Calculated properties

According to r²SCAN, LiBi2RuO6 (P21/c, No. 14) has a mean Bader basin volume (Li) of 3.1 Å³, a mean Bader basin volume (Bi) of 16.6 Å³, a mean Bader basin volume (Ru) of 9.7 Å³ and a mean Bader basin volume (O) of 12.7 Å³.
According to r²SCAN, AgCrSnSe4 (Imma, No. 74) has a mean Bader basin volume (Ag) of 23.5 Å³, a mean Bader basin volume (Cr) of 11.1 Å³, a mean Bader basin volume (Sn) of 17.4 Å³ and a mean Bader basin volume (Se) of 28.8 Å³.
At the r²SCAN level, Sc5Pd4Ge6 (Immm, No. 71) shows a mean Bader basin volume (Sc) of 11.5 Å³, a mean Bader basin volume (Pd) of 20.5 Å³ and a mean Bader basin volume (Ge) of 20.5 Å³.
At the r²SCAN level, Ag6Zn6In (P6/mmm, No. 191) shows a mean Bader basin volume (Ag) of 18.6 Å³, a mean Bader basin volume (Zn) of 13.6 Å³ and a mean Bader basin volume (In) of 20.6 Å³.
At the r²SCAN level, Ni3Ga2S2 (R-3m, No. 166) shows a mean Bader basin volume (Ni) of 11.5 Å³, a mean Bader basin volume (Ga) of 14.4 Å³ and a mean Bader basin volume (S) of 17.9 Å³.
At the r2SCAN+rVV10 level, wurtzite HgS (P63mc) shows a mean Bader basin volume (Hg) of 25.2 Å³ and a mean Bader basin volume (S) of 26.1 Å³.
According to r2SCAN+rVV10, Ba3Te2F2 (C2/m, No. 12) has a mean Bader basin volume (Ba) of 27.3 Å³, a mean Bader basin volume (Te) of 51.8 Å³ and a mean Bader basin volume (F) of 16.1 Å³.
At the r2SCAN+rVV10 level, Tl2Np2HfS6 (C2/m, No. 12) shows a mean Bader basin volume (Tl) of 31.3 Å³, a mean Bader basin volume (Np) of 20.7 Å³, a mean Bader basin volume (Hf) of 12.6 Å³ and a mean Bader basin volume (S) of 29.7 Å³.
At the r²SCAN level, Ca2SiS4 (Fddd, No. 70) shows a mean Bader basin volume (Ca) of 14.5 Å³, a mean Bader basin volume (Si) of 5.6 Å³ and a mean Bader basin volume (S) of 33.6 Å³.
At the r²SCAN level, Sr2SnO2Se2 (C2/m, No. 12) shows a mean Bader basin volume (Sr) of 18.4 Å³, a mean Bader basin volume (Sn) of 13.9 Å³, a mean Bader basin volume (O) of 15.1 Å³ and a mean Bader basin volume (Se) of 35.0 Å³.
At the r²SCAN level, NaGe (C2/c, No. 15) shows a mean Bader basin volume (Na) of 10.9 Å³ and a mean Bader basin volume (Ge) of 38.4 Å³.
At the r2SCAN+rVV10 level, C16H12MnN2O4 (P-1) shows a mean Bader basin volume (N) of 14.1 Å³, a mean Bader basin volume (H) of 5.7 Å³, a mean Bader basin volume (Mn) of 10.2 Å³, a mean Bader basin volume (C) of 9.9 Å³ and a mean Bader basin volume (O) of 14.8 Å³.
At the r²SCAN level, Mg2Ag9Zn (P4/mmm) shows a mean Bader basin volume (Mg) of 6.2 Å³, a mean Bader basin volume (Ag) of 19.9 Å³ and a mean Bader basin volume (Zn) of 14.0 Å³.
According to r²SCAN, Y2HfZn6 (P6/mmm, No. 191) has a mean Bader basin volume (Y) of 15.8 Å³, a mean Bader basin volume (Hf) of 17.1 Å³ and a mean Bader basin volume (Zn) of 19.8 Å³.
At the r2SCAN+U+rVV10 level, SnV3Br8 (R-3m, No. 166) shows a mean Bader basin volume (Sn) of 21.8 Å³, a mean Bader basin volume (V) of 12.7 Å³ and a mean Bader basin volume (Br) of 34.3 Å³.
According to r2SCAN+U, Cr3(P2O7)2 (P-1, No. 2) has a mean Bader basin volume (Cr) of 8.9 Å³, a mean Bader basin volume (P) of 2.7 Å³ and a mean Bader basin volume (O) of 14.1 Å³.
According to r²SCAN, Pd5Se8 (F-43m, No. 216) has a mean Bader basin volume (Pd) of 17.1 Å³ and a mean Bader basin volume (Se) of 25.4 Å³.
According to r²SCAN, Zr4O5N2 (P1, No. 1) has a mean Bader basin volume (Zr) of 10.3 Å³, a mean Bader basin volume (O) of 12.1 Å³ and a mean Bader basin volume (N) of 15.0 Å³.
According to r²SCAN, Mg5InSn2 (Immm, No. 71) has a mean Bader basin volume (Mg) of 10.7 Å³, a mean Bader basin volume (In) of 37.6 Å³ and a mean Bader basin volume (Sn) of 46.5 Å³.
At the r2SCAN+rVV10 level, C16H11ClOSe (P-1, No. 2) shows a mean Bader basin volume (C) of 10.9 Å³, a mean Bader basin volume (H) of 6.5 Å³, a mean Bader basin volume (O) of 16.4 Å³, a mean Bader basin volume (Se) of 18.2 Å³ and a mean Bader basin volume (Cl) of 30.5 Å³.
At the r²SCAN level, Ca12Al14O33 (I-4, No. 82) shows a mean Bader basin volume (Ca) of 12.9 Å³, a mean Bader basin volume (Al) of 3.5 Å³ and a mean Bader basin volume (O) of 18.6 Å³.
At the r²SCAN level, Ag3In2(AsO4)3 (C2/c, No. 15) shows a mean Bader basin volume (Ag) of 18.6 Å³, a mean Bader basin volume (In) of 11.8 Å³, a mean Bader basin volume (As) of 7.7 Å³ and a mean Bader basin volume (O) of 13.8 Å³.
At the r²SCAN level, Zr2Ni (C2/m) shows a mean Bader basin volume (Zr) of 18.5 Å³ and a mean Bader basin volume (Ni) of 19.4 Å³.
According to r2SCAN+U+rVV10, Co(O2)F2 (P2/c, No. 13) has a mean Bader basin volume (Co) of 9.5 Å³, a mean Bader basin volume (O) of 15.3 Å³ and a mean Bader basin volume (F) of 13.9 Å³.
According to r²SCAN, La2Mn2Ge2N (C2/m, No. 12) has a mean Bader basin volume (La) of 21.9 Å³, a mean Bader basin volume (Mn) of 13.7 Å³, a mean Bader basin volume (Ge) of 25.9 Å³ and a mean Bader basin volume (N) of 14.2 Å³.
At the r²SCAN level, HfZr5Al2 (Pbam) shows a mean Bader basin volume (Hf) of 21.1 Å³, a mean Bader basin volume (Zr) of 19.5 Å³ and a mean Bader basin volume (Al) of 23.9 Å³.
At the r2SCAN+rVV10 level, Na3Sr3Bi2P (P-62m, No. 189) shows a mean Bader basin volume (Na) of 10.6 Å³, a mean Bader basin volume (Sr) of 22.9 Å³, a mean Bader basin volume (Bi) of 60.8 Å³ and a mean Bader basin volume (P) of 52.2 Å³.
According to r2SCAN+rVV10, TlSmGeS4 (P21/m, No. 11) has a mean Bader basin volume (Tl) of 29.9 Å³, a mean Bader basin volume (Sm) of 17.9 Å³, a mean Bader basin volume (Ge) of 11.9 Å³ and a mean Bader basin volume (S) of 28.7 Å³.
At the r2SCAN+rVV10 level, C7H17CoF3N5O6S (P21) shows a mean Bader basin volume (Co) of 7.5 Å³, a mean Bader basin volume (C) of 6.3 Å³, a mean Bader basin volume (O) of 16.4 Å³, a mean Bader basin volume (N) of 11.6 Å³, a mean Bader basin volume (H) of 4.6 Å³ and a mean Bader basin volume (S) of 4.8 Å³.
At the r²SCAN level, CaMg2Cu9 (R-3m, No. 166) shows a mean Bader basin volume (Ca) of 12.8 Å³, a mean Bader basin volume (Mg) of 6.4 Å³ and a mean Bader basin volume (Cu) of 16.3 Å³.
At the r²SCAN level, KTl(BH4)2 (R-3m, No. 166) shows a mean Bader basin volume (K) of 20.9 Å³, a mean Bader basin volume (Tl) of 32.1 Å³, a mean Bader basin volume (B) of 4.1 Å³ and a mean Bader basin volume (H) of 11.0 Å³.
According to r2SCAN+U, Sr5Pu3O12 (Amm2, No. 38) has a mean Bader basin volume (Sr) of 16.8 Å³, a mean Bader basin volume (Pu) of 15.7 Å³ and a mean Bader basin volume (O) of 15.3 Å³.